Formula, Space group, Method, Result
strontium tetraborate (SrB4O7), Pmn21, hybrid DFT (HSE06), "least vertical distance from the electrons' band to the next, near its edge, in HSE06, up to 5 eV 0.30 eV"
alpha-cristobalite gallium(III) phosphate, -, hybrid DFT (HSE06), "least vertical distance from the electrons' band to the next, near its edge, in HSE06, up to 5 eV 2.50 eV"
RbNaNb2Se4, R3m, hybrid DFT (HSE06), "least vertical distance from the electrons' band to the next, near its edge, in HSE06, up to 5 eV 0.03 eV; limited density-of-states mass of the electrons in HSE06 1.51 mₑ"